{"compound": "Sr₂IrRhIn₄", "space_group": "Amm2", "method": "PBEsol+DMFT", "electronic heat capacity coefficient γ [mJ/(mol K²)]": 10.520}
{"compound": "HfTaNb₂C₄", "space_group": "Cmmm", "method": "PBEsol+DMFT", "electronic heat capacity coefficient γ [mJ/(mol K²)]": 7.680}